PET-OMAD-S+D3(BJ) (machine-learned potential) run on SbCl3 [R-3] finished: unit-cell volume (hexagonal axes, Z = 6) = 701.8 Å³
LDA run on cubic indium nitride finished: unit-cell volume (8 atoms) = 119.6 Å³
PBEsol run on HfSnGe2O8 [I-4m2] finished: unit-cell volume = 276.6 Å³, number of atoms in the cell = 24, volume per atom = 11.53 Å³
HSE06 run on CuScSiTe4 [I-4] finished: unit-cell volume (14 atoms) = 459.1 Å³, volume per atom = 32.79 Å³
r2SCAN run on Li3Zn5Al3 [P3m1] finished: unit-cell volume = 165.2 Å³, number of atoms in the cell = 11
LDA run on Al2O2Se [I4/mmm] finished: unit-cell volume (Z = 2) = 120.2 Å³
PBEsol run on Tl2ZnSnSe4 [I-42m] finished: unit-cell volume (16 atoms) = 417.3 Å³
r2SCAN+rVV10 run on KLi2AgP2O7 [C2/c] finished: unit-cell volume = 669.2 Å³, number of atoms in the cell = 52, volume per atom = 12.87 Å³
r2SCAN run on PtRh3 [Cmmm] finished: unit-cell volume (8 atoms) = 112.9 Å³
LDA run on NaTaS3 [Pm-3m] finished: unit-cell volume = 107.0 Å³, number of atoms in the cell = 5, volume per atom = 21.40 Å³
HSE06 run on AgH2OCl [Pmma] (remark: doubtful: it relaxed to a cell whose proportions differ from the given one's by over 8%) finished: unit-cell volume = 145.9 Å³, number of atoms in the cell = 10
SevenNet-0 (machine-learned potential) run on Th3Si2 [P4/mbm] finished: unit-cell volume (Z = 2) = 256.1 Å³, volume per atom = 25.61 Å³
PET-MAD-S 1.6 (machine-learned potential) run on In3GaTe3S [P1] finished: unit-cell volume = 218.4 Å³, number of formula units Z = 1
r2SCAN+rVV10 run on Sn2SbO6 [P21] finished: unit-cell volume (72 atoms) = 887.8 Å³
PBEsol0 run on Fe7Pb7F34 [C2/m] (remark: not the ground state) finished: unit-cell volume = 1346 Å³, number of formula units Z = 2, volume per atom = 14.02 Å³
PET-MAD-S 1.6 (machine-learned potential) run on Pd3Al [I4/mmm] finished: unit-cell volume (8 atoms) = 116.3 Å³
PET-OMat-S (machine-learned potential) run on ordered Hf0.5Zr0.5Ni3 [P-6m2] finished: unit-cell volume (8 atoms) = 103.6 Å³
r2SCAN run on Na3Ca3AlP4 [P63mc] finished: unit-cell volume (Z = 2) = 510.2 Å³, volume per atom = 23.19 Å³
GFN1-xTB (tight binding) run on ZB gallium arsenide finished: unit-cell volume = 192.5 Å³, number of atoms in the cell = 8
r2SCAN run on Fe4Co8Ge3Si [Pm-3m] finished: unit-cell volume = 183.0 Å³, number of formula units Z = 1
rev-vdW-DF2 run on fluorite-type SnO2 [Fm-3m] finished: unit-cell volume (Z = 4) = 134.2 Å³
PBEsol run on Mg2ScTa [Pmm2] finished: unit-cell volume = 80.47 Å³, number of formula units Z = 1
r2SCAN+rVV10 run on ordered Sc0.5Al0.5N [R3m] finished: unit-cell volume (hexagonal axes) = 148.3 Å³, number of atoms in the cell = 12, volume per atom = 12.36 Å³
r2SCAN run on Ga7BN8 [Cm] finished: unit-cell volume = 338.9 Å³, number of atoms in the cell = 32
LDA run on RuAgO3 [Fd-3m] finished: unit-cell volume (80 atoms) = 966.5 Å³
PBEsol run on C15 CsBi2 finished: unit-cell volume = 894.5 Å³, number of formula units Z = 8
PBEsol run on Y4BiTe3 [Cmmm] finished: unit-cell volume = 456.6 Å³, number of atoms in the cell = 16
PBEsol run on La3Cu [P4/mmm] finished: unit-cell volume = 111.8 Å³, number of formula units Z = 1
PET-OMat-S (machine-learned potential) run on indium antimonide-I finished: unit-cell volume = 292.0 Å³, number of atoms in the cell = 8, volume per atom = 36.50 Å³
r2SCAN+rVV10 run on Hf2Ge8TaMoF32 [P-1] finished: unit-cell volume = 638.0 Å³, number of formula units Z = 1
r2SCAN run on Li2Sc2HfS6 [C2/m] finished: unit-cell volume = 431.4 Å³, number of formula units Z = 2
r2SCANh run on Ga3GeSbSiSe3 [P21] finished: unit-cell volume (18 atoms) = 452.0 Å³, volume per atom = 25.11 Å³